r²SCAN+U gives Ca3Fe3(AsO4)4 in P21/c a magnetic moment of 0.00 μB per formula unit.

r²SCAN+U+rVV10 gives NiRh2F12 in P-1 a net moment of 0.00 μB/formula unit.

r²SCAN+rVV10 gives K4 Np3 S8 Sc1 in R-3m a magnetic moment of 12.0 μB/formula unit.

GGA-PBE predicts that F6 O2 Pb5 in P1 has a total spin moment of 0.00 μB/formula unit.

HLE16 gives Bi1 Cu1 Mn1 Se3 in P21/m (remark: not the ground state) a magnetic moment of 5.00 μB per formula unit.

r²SCAN+rVV10 gives Ag2HgSiSe4 in Pc a total spin moment of 0.00 μB per formula unit.

r²SCAN gives Mg1 O1 Ta1 in P21/m a total magnetic moment per formula unit of 0.00 μB.

r²SCAN gives Ca1 Hf1 N2 in R-3m a net magnetic moment of 0.00 μB/formula unit.

GGA-PBE predicts that F6 Fe1 Mn1 Rb1 in Imma has a total spin moment of 0.00 μB per formula unit.

r²SCAN gives Au6 In1 Y2 in I4/mmm a net magnetic moment of 0.00 μB/formula unit.

r²SCAN predicts that F1 Ru1 Te1 in P3m1 (remark: another spin order may be lower) has a total magnetic moment of 1.00 μB per formula unit.

r²SCAN gives W2Ni3P in R-3m (remark: the magnetic order is undecided) a net magnetic moment of 1.42 μB/formula unit.

r²SCAN gives Fe3 Ni13 in P-6m2 a total magnetic moment of 18.35 μB/formula unit.

revPBE gives Te3 V2 in R-3 (remark: another spin order may be lower) a net magnetic moment of 4.04 μB per formula unit.

r²SCAN gives Fe2 Na7 O6 Rb1 in C2/m (remark: another spin order may be lower) a total magnetic moment of 8.0 μB/formula unit.

GGA-PBE gives Al3 Ni2 Y1 in P6/mmm a magnetic moment of 0.00 μB/formula unit.